According to r2SCAN meta-GGA, Sc2Zr3Rh2 (C2/m) has a width of the hyperbolic frequency range of 0.00 eV and an avg. Im ε_inter for λ from 800 to 2500 nm of 45. According to r2SCAN+rVV10, CaIn6Bi2 (C2/m) has a width of the hyperbolic frequency range of 0.00 eV and an avg. Im ε_inter for λ from 800 to 2500 nm of 69. According to r2SCAN meta-GGA, CaRh3GaGe (P-6m2) has a width of the hyperbolic frequency range of 0.00 eV and an avg. Im ε_inter for λ from 800 to 2500 nm of 27. At the r2SCAN meta-GGA level, Y5S4 (R-3m) shows a width of the hyperbolic frequency range of 0.00 eV and an avg. Im ε_inter for λ from 800 to 2500 nm of 35. At the r2SCAN meta-GGA level, BaPd6Ge4 (P-6m2) shows a width of the hyperbolic frequency range of 0.00 eV and an avg. Im ε_inter for λ from 800 to 2500 nm of 42. According to r2SCAN meta-GGA, Ca2Zn2Ga (Immm) has a width of the hyperbolic frequency range of 0.00 eV and an avg. Im ε_inter for λ from 800 to 2500 nm of 31. According to r2SCAN meta-GGA, Sr2AuSn (P4/mmm) has a width of the hyperbolic frequency range of 0.40 eV and an avg. Im ε_inter for λ from 800 to 2500 nm of 17. At the r2SCAN meta-GGA level, La4Ga2Si5 (P2/m) shows a width of the hyperbolic frequency range of 0.00 eV and an avg. Im ε_inter for λ from 800 to 2500 nm of 32. At the r2SCAN meta-GGA level, Pd3Sb (I4/mmm) shows a width of the hyperbolic frequency range of 0.00 eV and an avg. Im ε_inter for λ from 800 to 2500 nm of 56. At the r2SCAN meta-GGA level, Ba3Zn2In4 (C2/m) shows a width of the hyperbolic frequency range of 0.00 eV and an avg. Im ε_inter for λ from 800 to 2500 nm of 34. According to r2SCAN meta-GGA, Co4Pt3 (I4/mmm) has a width of the hyperbolic frequency range of 0.00 eV and an avg. Im ε_inter for λ from 800 to 2500 nm of 49. According to r2SCAN+rVV10, Ba2Pd3AuBi4 (P-4m2) has a width of the hyperbolic frequency range of 0.00 eV and an avg. Im ε_inter for λ from 800 to 2500 nm of 32.